PBEsol+DMFT run on YMo2B6 in P6/mmm, no. 191, on the lattice of YNb2B6 finished: electronic heat capacity coefficient γ = 14.805 mJ/(mol K²)
r2SCAN run on Ti2FeIr9 in P4/mmm, no. 123 finished: energy above hull = 11 meV/atom, cohesive energy = 7.06 eV/atom, states at Fermi level = 0.72 per eV per atom, unenhanced Sommerfeld coefficient = 20.4 mJ/(mol K²), density = 18.44 g/cm³, formation energy with spin-orbit coupling = -0.547 eV/atom
PBEsol+DMFT run on diniobium carbide (Nb2C) in P4_2/mnm, no. 136 finished: electronic heat capacity coefficient γ = 3.750 mJ/(mol K²) [measured: NbC0.5 (alloy, orthorhombic): Sommerfeld coefficient = 0.839 mJ/(mol K²)]
r2SCAN run on NiPd12In3 in P4/mmm, no. 123 finished: energy above hull = 45 meV/atom, cohesive energy = 4.16 eV/atom, states at Fermi level = 0.77 per eV per atom, unenhanced Sommerfeld coefficient = 29.1 mJ/(mol K²), density = 11.25 g/cm³
PBEsol+DMFT run on Rh2Co3Ni in C2/m, no. 12, +1% uniaxial strain along [001] finished: electronic heat capacity coefficient γ = 81.72 mJ/(mol K²)
r2SCAN run on LT-Li6PS5I finished: vibrational entropy (50 K) = 36 J/(mol K), vibrational entropy (100 K) = 107 J/(mol K), vibrational entropy (200 K) = 238 J/(mol K), vibrational entropy (298 K) = 341 J/(mol K), vibrational entropy (600 K) = 547 J/(mol K), vibrational entropy (1000 K) = 708 J/(mol K)
r2SCAN run on NbCrGaC in P-6m2, no. 187 finished: energy above hull = 59 meV/atom, cohesive energy = 5.42 eV/atom, states at Fermi level = 0.40 per eV per atom, unenhanced Sommerfeld coefficient = 3.76 mJ/(mol K²), density = 7.17 g/cm³
r2SCAN+rVV10 run on CsYbS2 in R-3m finished: energy above hull = 0.0 meV/atom, cohesive energy = 4.23 eV/atom, states at Fermi level = 0.41 per eV per atom, unenhanced Sommerfeld coefficient = 3.88 mJ/(mol K²), density = 5.50 g/cm³, formation energy with spin-orbit coupling = -1.958 eV/atom
r2SCAN run on BaAl4S7 in Pmn21 finished: isochoric heat capacity (50 K) = 66 J/(mol K), isochoric heat capacity (100 K) = 134 J/(mol K), isochoric heat capacity (200 K) = 218 J/(mol K), isochoric heat capacity (298 K) = 254 J/(mol K), isochoric heat capacity (600 K) = 287 J/(mol K), isochoric heat capacity (1000 K) = 295 J/(mol K)
r2SCAN run on ZrNiAl4 in Cmcm, no. 63 finished: energy above hull = 76 meV/atom, cohesive energy = 4.64 eV/atom, states at Fermi level = 0.30 per eV per atom, unenhanced Sommerfeld coefficient = 4.26 mJ/(mol K²), density = 4.51 g/cm³
r2SCAN run on SrMg2Zn2Sn2 in R-3m finished: energy above hull = 82 meV/atom, cohesive energy = 2.41 eV/atom, states at Fermi level = 0.18 per eV per atom, unenhanced Sommerfeld coefficient = 3.01 mJ/(mol K²), density = 5.05 g/cm³, formation energy with spin-orbit coupling = -0.315 eV/atom
PBEsol+DMFT run on PtCu5Co4 in P3m1 finished: electronic heat capacity coefficient γ = 112.7 mJ/(mol K²)
r2SCAN run on Ba2Au3Zn4Sn in P-4m2, no. 115 finished: energy above hull = 44 meV/atom, cohesive energy = 2.86 eV/atom, states at Fermi level = 0.52 per eV per atom, unenhanced Sommerfeld coefficient = 12.2 mJ/(mol K²), density = 8.91 g/cm³, formation energy with spin-orbit coupling = -0.515 eV/atom
r2SCAN run on HfCoSi in Cmcm finished: energy above hull = 46 meV/atom, cohesive energy = 6.01 eV/atom, states at Fermi level = 0.38 per eV per atom, unenhanced Sommerfeld coefficient = 2.64 mJ/(mol K²), density = 10.34 g/cm³, formation energy with spin-orbit coupling = -0.759 eV/atom
r2SCAN run on TiFe3Ni12 in P4/mmm, no. 123 finished: energy above hull = 17 meV/atom, cohesive energy = 4.85 eV/atom, states at Fermi level = 0.59 per eV per atom, unenhanced Sommerfeld coefficient = 22.4 mJ/(mol K²), density = 8.67 g/cm³
r2SCAN run on zirconium diselenide (ZrSe2) in P2_1/m, no. 11 finished: isochoric heat capacity (50 K) = 23.1 J/(mol K), isochoric heat capacity (100 K) = 50.1 J/(mol K), isochoric heat capacity (200 K) = 66.9 J/(mol K), isochoric heat capacity (298 K) = 71.1 J/(mol K), isochoric heat capacity (600 K) = 73.8 J/(mol K), isochoric heat capacity (1000 K) = 74.4 J/(mol K)
PBEsol run on TiAgAl2 in P-6m2, no. 187 finished: entropy at 298.15 K = 118.28 J/(mol K)
PBEsol+DMFT run on TiHgSe2 in R3m, no. 160 finished: electronic heat capacity coefficient γ = 3.288 mJ/(mol K²)
r2SCAN+rVV10 run on BaAu2InBi in I-4m2, no. 119 finished: energy above hull = 84 meV/atom, cohesive energy = 3.58 eV/atom, states at Fermi level = 0.48 per eV per atom, unenhanced Sommerfeld coefficient = 5.60 mJ/(mol K²), density = 10.44 g/cm³, formation energy with spin-orbit coupling = -0.566 eV/atom
r2SCAN run on BaPd4Au8 in I4/mmm finished: energy above hull = 31 meV/atom, cohesive energy = 3.80 eV/atom, states at Fermi level = 0.35 per eV per atom, unenhanced Sommerfeld coefficient = 10.7 mJ/(mol K²), density = 14.6 g/cm³, formation energy with spin-orbit coupling = -0.272 eV/atom
PBEsol run on HfRuRhAl in F-43m, no. 216 finished: lowest optical phonon at the zone centre (negative if imaginary) = 183.0 cm⁻¹, mean linear thermal expansion coefficient at 300 K = 6.910 10⁻⁶/K, mean Grüneisen parameter at 300 K = 1.749, heat capacity at constant pressure at 300 K = 93.24 J/(mol K), entropy at 298.15 K = 115.20 J/(mol K)
r2SCAN run on Hf2GaGe in P21/m finished: energy above hull = 0.0 meV/atom, cohesive energy = 5.56 eV/atom, states at Fermi level = 0.35 per eV per atom, unenhanced Sommerfeld coefficient = 3.32 mJ/(mol K²), density = 11.39 g/cm³, formation energy with spin-orbit coupling = -0.697 eV/atom
r2SCAN+rVV10 run on Ti2MoTe6 in C2/m, no. 12 finished: energy above hull = 65 meV/atom, cohesive energy = 4.02 eV/atom, states at Fermi level = 0.35 per eV per atom, unenhanced Sommerfeld coefficient = 7.47 mJ/(mol K²), density = 6.36 g/cm³, formation energy with spin-orbit coupling = -0.588 eV/atom
r2SCAN+U run on Ca2FeO4 in Cmce, no. 64 finished: energy above hull = 1 meV/atom, states at Fermi level = 0.07 per eV per atom, unenhanced Sommerfeld coefficient = 1.12 mJ/(mol K²), density = 3.98 g/cm³